DFT results

1. tetragonal potassium tetrafluoronickelate(II) (I4/mmm): r2SCAN+U unit cell volume (Z = 2) 209.7 Å³, volume per atom 14.98 Å³